DFT results

Ga₂Hf₅N₃ (space group R3̄m), fluorine dissolved at low concentration; PBEsol; heat of solution of F on N's site -1.77 eV; heat of solution of F on N's site at saturation 2.76 eV; change of volume by one atom of F on N's site 4.1 Å³